Simulation summary

## L12 PdCu3 (Pm-3m), -3% uniaxial strain along [111]
PBEsol results
density of states within about 0.2 eV of the Fermi level: 0.342 states/eV per atom
mean Fermi velocity: 7.190 10⁵ m/s
energy relative to the unstrained cell: 8.020 meV/atom
uniaxial stress, positive in tension: -7.110 GPa

## Al2C (P-3m1), (11-20)-oriented surface, 4.6 Å film
MVS results
work function: 5.05 eV

## Sn5Ge4Si (Cm), neutral tin monovacancy (V_Sn) (site 1 of 5), 30-atom cell
HSE06 results
density of states within about 0.4 eV of the Fermi level: 0.190 states/eV per atom

## Zr2NS (P6_3/mmc)
r2SCAN results
bulk modulus: 177 GPa

## CdSnF6 (R-3), cadmium self-interstitial (Cd_i), in the growth that favours it most
r2SCAN with HSE06 band edges results
remark: further charges may be stable
formation energy with Fermi level in mid gap: -1.60 eV

## Mg5Se4Te (R3m)
LDA results
mean electron mass: 0.18 electron masses

## HgZnO2 (R-3m)
HSE06 results
lattice thermal conductivity in its best direction at 300 K by the Boltzmann equation in HSE06: 10.73 W/(m K)

## perovskite lanthanum indate
r2SCAN results
net moment: 0.00 μB per atom

## iron(II) dihydrogen diphosphate (FeH2P2O7) (C2/c), at 600 K
r2SCAN+U results
frequency below which heat is carried in 100 nm grains (50%): 70 cm-1

## crystalline HfZrN2/Al2O3
r2SCAN with HSE06 band edges results
remark: a learned potential made the glass; doubtful
hole barrier: 3.549 eV

## Sn7GeO16 (Immm), neutral oxygen monovacancy (V_O), site 4f at 0.21 0.5 0, O-rich
r2SCAN results
unrelaxed formation energy: 4.63 eV
change of net moment: 0.0 μB

## layered LiVO2
BEEF-vdW results
volume: 9.0 Å³ per atom

## Zr3Co2Al5 (P4/mbm)
r2SCAN results
mean Bader basin volume (Zr): 15.9 Å³
mean Bader basin volume (Co): 23.2 Å³
mean Bader basin volume (Al): 13.4 Å³

## spinel Lu2MgSe4
r2SCAN+rVV10 and r2SCAN results
electron Frohlich coupling: 1.25
electron polaron binding: 36 meV
electron polaron mass: 0.47 m_e
hole Frohlich coupling: 1.79
hole polaron binding: 52 meV
hole polaron mass: 1.3 m_e

## CaAuSb (P63/mmc), (0001) surface, ending in half a plane of Ca over AuSb
r2SCAN results
tensile surface stress averaged over directions: -0.4 N/m

## Fe5Zn2B2 (Cmce)
r2SCAN results
plasma frequency: 3.26 eV
rms Fermi velocity: 3.06 ×10⁵ m/s
resistivity times mean free path: 17.0 ×10⁻¹⁶ Ω m²
lowest plasma frequency: 2.92 eV
highest plasma frequency: 3.50 eV
resistivity times mean free path along best axis: 13.2 ×10⁻¹⁶ Ω m²